Simulation summary

compound & symmetry & functional & result \\
\hline
CaCu4La3 & P4/mmm & DFT (r2SCAN) & states at the Fermi level per eV per atom of its element (Ca 3d) 0.53; states at the Fermi level per eV per atom of its element (La 5d) 1.05; states at the Fermi level per eV per atom of its element (La 4f) 0.14; states at the Fermi level per eV per atom of its element (Cu 3d) 0.11 \\
O24P7V6 & P2_1/m & r2SCAN+U & states at the Fermi level per eV per atom of its element (V 3d) 1.29; states at the Fermi level per eV per atom of its element (P 3p) 0.010; states at the Fermi level per eV per atom of its element (O 2p) 0.044 \\
Ag2Ba4O & I4/mmm & DFT (r2SCAN) & states at the Fermi level per eV per atom of its element (Ba 5d) 0.98; states at the Fermi level per eV per atom of its element (Ag 4d) 0.029; states at the Fermi level per eV per atom of its element (O 2p) 0.025 \\
CrTe8Ti3 & R-3m & r2SCAN+rVV10 & states at the Fermi level per eV per atom of its element (Cr 3d) 0.16; states at the Fermi level per eV per atom of its element (Ti 3d) 0.41; states at the Fermi level per eV per atom of its element (Te 5s) 0.003; states at the Fermi level per eV per atom of its element (Te 5p) 0.24 \\
TiAsSe4 & C2/m & r2SCAN+rVV10 & states at the Fermi level per eV per atom of its element (Ti 3d) 0.49; states at the Fermi level per eV per atom of its element (As 4s) 0.24; states at the Fermi level per eV per atom of its element (As 4p) 0.061; states at the Fermi level per eV per atom of its element (Se 4p) 0.48 \\
Ga5Rh6Sn & Cmmm & DFT (r2SCAN) & states at the Fermi level per eV per atom of its element (Rh 4d) 0.38; states at the Fermi level per eV per atom of its element (Ga 4s) 0.067; states at the Fermi level per eV per atom of its element (Ga 4p) 0.14; states at the Fermi level per eV per atom of its element (Sn 5s) 0.075; states at the Fermi level per eV per atom of its element (Sn 5p) 0.17 \\
Mo6TaTi & P4/mmm & DFT (r2SCAN) & states at the Fermi level per eV per atom of its element (Ti 3d) 0.52; states at the Fermi level per eV per atom of its element (Ta 5d) 0.29; states at the Fermi level per eV per atom of its element (Mo 4d) 0.47 \\
CrNbTe5 & P21/m & r2SCAN+rVV10 & states at the Fermi level per eV per atom of its element (Cr 3d) 0.062; states at the Fermi level per eV per atom of its element (Nb 4d) 0.34; states at the Fermi level per eV per atom of its element (Te 5s) 0.002; states at the Fermi level per eV per atom of its element (Te 5p) 0.13 \\